Compound  Theory  Valence offset (film less substrate) [eV]  Conduction offset (film less substrate) [eV]
Ba4As2O(101) on ZnSiO3(100), fit 2  r2SCAN+rVV10 with HSE06 band edges  4.12  -0.302